First-principles data

Compound  Symmetry  System  Theory  Remark  Formation energy with Fermi level in mid gap [eV]
orthorhombic Hf$_3$N$_2$O$_3$  Cmcm  H interstitial ($\mathrm{H_{i}}$), in the growth that favours it most  r2SCAN with HSE06 band edges  further charges may be stable  1.00